Computed values

PBE gives HfAl3 (Pm-3m) (on the lattice of HfIr3) a density of states within about 0.2 eV of the Fermi level of 0.402 states/eV per atom and a mean Fermi velocity of 8.439 10⁵ m/s.

r2SCAN predicts that WNb₃ (#123) has a density of states within about 0.2 eV of the Fermi level of 1.046 states/eV per atom, a mean Fermi velocity of 5.684 10⁵ m/s, a shear modulus (Hill average) of 33.65 GPa, a Young's modulus (Hill average) of 95.66 GPa, an elastic constant C11 of 295.8 GPa and an elastic constant C12 of 165.6 GPa.

WC gives Ti (P6/mmm) (+1.5% shear strain between [11-20] and [0001]) a density of states within about 0.2 eV of the Fermi level of 0.972 states/eV per atom and a mean Fermi velocity of 2.286 10⁵ m/s.

r2SCAN predicts that Ni₂GeSi(100) surface (#4) (t_film = 13.7 Å) has a density of states within about 0.2 eV of the Fermi level of 0.370 states/eV per atom.